{"formula": "zinc-blende BeO", "case": "p-type conduction", "xc": "HSE06+SOC", "highest power factor over relaxation time (300 K) [×10¹⁰ W/(m K² s)]": 29, "highest power factor over relaxation time (600 K) [×10¹⁰ W/(m K² s)]": 71, "highest power factor over relaxation time (900 K) [×10¹⁰ W/(m K² s)]": 110}
{"formula": "BiAsSe3", "sg": "R3m", "case": "electrons", "xc": "HSE06+SOC", "highest power factor over relaxation time (300 K) [×10¹⁰ W/(m K² s)]": 3.3, "highest power factor over relaxation time (600 K) [×10¹⁰ W/(m K² s)]": 12, "highest power factor over relaxation time (900 K) [×10¹⁰ W/(m K² s)]": 31}
{"formula": "CdSnGeAsP", "sg": "P1, No. 1", "case": "conduction-band electrons", "xc": "HSE06+SOC", "highest power factor over relaxation time (300 K) [×10¹⁰ W/(m K² s)]": 7.4, "highest power factor over relaxation time (600 K) [×10¹⁰ W/(m K² s)]": 25, "highest power factor over relaxation time (900 K) [×10¹⁰ W/(m K² s)]": 47}
{"formula": "BaAu2O4", "sg": "I41/a, No. 88", "case": "conduction-band electrons", "xc": "r2SCAN+SOC", "remark": "The electrons are so heavy that they may hop rather than move in bands, which the calculation assumes", "highest power factor over relaxation time (300 K) [×10¹⁰ W/(m K² s)]": 9.7, "highest power factor over relaxation time (600 K) [×10¹⁰ W/(m K² s)]": 13, "highest power factor over relaxation time (900 K) [×10¹⁰ W/(m K² s)]": 14}
{"formula": "wurtzite MgTe", "sg": "P63mc", "case": "electrons", "xc": "r2SCAN+SOC", "highest power factor over relaxation time (with a coefficient of at least 100 microvolt per K, 300 K) [×10¹⁰ W/(m K² s)]": 1.8, "highest power factor over relaxation time (with a coefficient of at least 100 microvolt per K, 600 K) [×10¹⁰ W/(m K² s)]": 68}
{"formula": "Sr6GaN5", "sg": "P63/mcm, No. 193", "case": "conduction-band electrons", "xc": "r2SCAN+SOC", "remark": "The undoped crystal's own electrons and holes change the coefficient by 10 μV/K or more up to 10¹⁸ per cm³ at 600 K and up to 10¹⁹ at 900 K, and the second set's often at heavier doping and lower temperature too. Those values hang on the gap, and on giving electrons and holes the same relaxation time. r2SCAN usually makes a gap too narrow. HSE06 gives these bands a gap of 1.17 eV", "highest power factor over relaxation time (300 K) [×10¹⁰ W/(m K² s)]": 2.3, "highest power factor over relaxation time (600 K) [×10¹⁰ W/(m K² s)]": 6.6, "highest power factor over relaxation time (900 K) [×10¹⁰ W/(m K² s)]": 12}
{"formula": "In5S5Br", "sg": "Pmn21, No. 31", "case": "conduction-band electrons", "xc": "HSE06+SOC", "highest power factor over relaxation time (300 K) [×10¹⁰ W/(m K² s)]": 10, "highest power factor over relaxation time (600 K) [×10¹⁰ W/(m K² s)]": 20, "highest power factor over relaxation time (900 K) [×10¹⁰ W/(m K² s)]": 27}
{"formula": "PdS2", "sg": "C2/m, No. 12", "case": "p-type conduction", "xc": "HSE06+SOC", "highest power factor over relaxation time (300 K) [×10¹⁰ W/(m K² s)]": 7.7, "highest power factor over relaxation time (600 K) [×10¹⁰ W/(m K² s)]": 21, "highest power factor over relaxation time (900 K) [×10¹⁰ W/(m K² s)]": 32}
{"formula": "CuGaTeSe", "sg": "Cc, No. 9", "case": "conduction-band electrons", "xc": "HSE06+SOC", "highest power factor over relaxation time (300 K) [×10¹⁰ W/(m K² s)]": 5.4, "highest power factor over relaxation time (600 K) [×10¹⁰ W/(m K² s)]": 21, "highest power factor over relaxation time (900 K) [×10¹⁰ W/(m K² s)]": 43}
{"formula": "CaBi4S7", "sg": "Cm, No. 8", "case": "conduction-band electrons", "xc": "HSE06+SOC", "highest power factor over relaxation time (300 K) [×10¹⁰ W/(m K² s)]": 3.5, "highest power factor over relaxation time (600 K) [×10¹⁰ W/(m K² s)]": 7.7, "highest power factor over relaxation time (900 K) [×10¹⁰ W/(m K² s)]": 11}
{"formula": "Na2C2O4", "sg": "P21/c", "case": "holes", "xc": "r2SCAN+SOC", "remark": "The holes are so heavy that they may hop rather than move in bands, which the calculation assumes", "highest power factor over relaxation time (300 K) [×10¹⁰ W/(m K² s)]": 24, "highest power factor over relaxation time (600 K) [×10¹⁰ W/(m K² s)]": 20}
{"formula": "Ca2Al2O5", "sg": "Fmmm", "case": "holes", "xc": "HSE06+SOC", "highest power factor over relaxation time (300 K) [×10¹⁰ W/(m K² s)]": 8.0, "highest power factor over relaxation time (600 K) [×10¹⁰ W/(m K² s)]": 15, "highest power factor over relaxation time (900 K) [×10¹⁰ W/(m K² s)]": 22}